First-principles data

formula & space group & case & functional & remark & result & measured \\
\hline
antifluorite Li₂Se & Fm-3m & under 6 GPa & PBEsol & - & K_0 58 GPa & - \\
KBi₂SbO₆ & R3 & - & r2SCAN, of the electrons alone, at long wavelengths & - & index of refraction (n) 2.113; optical birefringence 0.077 & - \\
BeMnO₂ & I-42d & - & r²SCAN & - & ρ 4.28 g/cm^3; ΔE vs. competing phases 56 meV per atom; atomisation energy per atom 5.56 eV per atom & - \\
BaOsN2 & I-42d & no spin & r²SCAN & - & ρ 9.04 g/cm^3; atomisation energy per atom 5.16 eV per atom; DOS at the Fermi level 0.45 per eV per atom & - \\
MnTe & P4/nmm & - & r2SCAN+rVV10 & - & ρ 5.27 g/cm^3; atomisation energy per atom 3.55 eV per atom & MnTe (P63/mmc): cohesive energy 585 kJ/mol, or 3.03 eV per atom (heats of formation); MnTe (hexagonal, P63/mmc): density 6 g/cm³ (298 K) \\
L12 Fe3Ga & Pm-3m & double counting: fixed, kelvin: 600 & PBEsol+DMFT at 600 K with a fixed double counting & - & relative DMFT spectral weight of the magnetic ions at the poorer gap edge (taken as 0 for no gap or a gap set by a wide band) 0.0 % & - \\
Rh₃Te₄ & C2/m & - & PBEsol, fully quasi-harmonic & - & direction-averaged CLTE (PBEsol, full QHA, T = 300 K) 9.3 ppm/°C & - \\
ScCo₂B & Fm-3m & - & PBE & - & magnetization M 0.0 μB per atom & - \\
CeRu3Al2 & P6/mmm & - & PBE & - & ρ 7.95 g/cm^3; ΔE vs. competing phases 179 meV per atom; atomisation energy per atom 5.61 eV per atom; DOS at the Fermi level 1.47 per eV per atom & - \\
NbN & I4₁md & - & PBEsol & doubtful: the gap is so narrow that the bands may be inverted & electron effective mass m* 0.46 mₑ & - \\
AuCu3-type YSn₃ & Pm-3m & - & r²SCAN & without LO-TO splitting & highest phonon wavenumber at q = 0 (without LO–TO splitting) 147 cm⁻¹ & - \\
CuF₃ & R-3c & double counting: following, kelvin: 600 & PBEsol+DMFT at 600 K & - & relative DMFT spectral weight of the magnetic ions at the poorer gap edge (taken as 0 for no gap or a gap set by a wide band) 41 % & - \\
LiGe & P4/mmm & - & PBEsol & - & ρ 4.33 g/cm^3; DOS at the Fermi level 0.28 per eV per atom & LiGe (I41/a): density 3.75 g/cm³ \\
NaNbS₂ & P6₃/mmc & -1% strain applied along the [0001] axis & PBE0@PBE & - & calculated direct gap E_g,dir 2.630 eV & - \\
CaCuN & P4₂/mmc & - & r2SCANh & - & formation enthalpy -0.7 eV per atom & - \\
ReO₃ & P6/mmm & - & r²SCAN & - & formation enthalpy -1.7 eV per atom & ReO3 (cubic, Pm-3m): formation enthalpy -610.9 kJ/mol (298 K) \\
ZrTi₂BC₂ & Cmcm & - & r²SCAN & - & magnetization M 0.0 μB per atom & - \\
NaBaSb₆ & Fm-3m & - & PBEsol & - & magnetization M 0.0 μB per atom & - \\
Co2Ge3O8 & R-3m & - & r2SCAN+U & - & maximum local magnetic moment 2.49 μ_B; μ_0M 0.00 T; min(E_non-FM) − E_FM -10 meV per magnetic atom & - \\
B2 ZrRu & Pm-3m & +3% biaxial strain in the (001) plane, other dimensions held & PBEsol & - & electronic density of states near the Fermi level (within about 0.2 eV) 0.321 states/eV per atom; free-carrier plasma energy averaged over all directions 4.514 eV; Drude ħω_p (ab-plane component) 4.479 eV; unscreened plasma frequency along c 4.583 eV; direction-averaged ρλ 17.89 10⁻¹⁶ Ω m²; resistivity–mean free path product in the basal plane 17.98 10⁻¹⁶ Ω m² & - \\
Y₅Rh₉Al₂B₂ & R-3m & - & r²SCAN & - & formation enthalpy -0.9 eV per atom & - \\
Cu3Au-type HfRh₃ & - & -2.4% equibiaxial strain in (001) & PBEsol & - & resistivity–mean free path product in the basal plane 6.764 10⁻¹⁶ Ω m²; ρλ along the c-axis 7.534 10⁻¹⁶ Ω m²; strain energy per atom 20.58 meV per atom; mean biaxial stress (tension positive) -9.589 GPa & - \\
Cu2Fe2S3 & Cmcm & - & r2SCAN+rVV10 & - & ρ 4.13 g/cm^3; atomisation energy per atom 4.24 eV per atom & - \\
tavorite LiFe(SO₄)F & P-1 & - & r2SCAN+U & - & ρ 3.23 g/cm^3; ΔE vs. competing phases 9 meV per atom & density 3.23 g/cm³ (triclinic) \\
GeSiC2 & R3m & +1.6% biaxial strain in the (0001) plane & PET-MAD-S 1.6 (machine-learned potential) & - & average volume per atom 12 Å3/atom & - \\
CoScTe & F-43m & - & PBE & - & ρ 6.92 g/cm^3; ΔE vs. competing phases 24 meV per atom; atomisation energy per atom 4.63 eV per atom & - \\
BaZnIn₃ & I4mm & - & isotropic Eliashberg theory in PBEsol & - & isotropic Eliashberg T_c 0.2 K & - \\
Pb₃ScCl₉ & R-3 & - & r²SCAN & - & formation enthalpy -1.7 eV per atom & - \\
Rb₂AlF₅ & P4/mmm & - & r²SCAN & - & ρ 3.37 g/cm^3; ΔE vs. competing phases -13 meV per atom; atomisation energy per atom 4.70 eV per atom & - \\
Fe₂Pt₂Cu₃ & I4/mmm & in the unit cell of Fe₂Pt₂Ni₃ & PBE & - & mean nearest-neighbour distance 2.564 angstrom; average nearest-neighbor distance at the 12-coordinate Cu site 2.599 angstrom & - \\
CaCdTl4 & Cmmm & - & PBEsol & - & calculated energy gap 0.0 eV & - \\
Cs₂AuSn₂ & I-4 & - & HSE06 & - & calculated energy gap 1.1 eV & - \\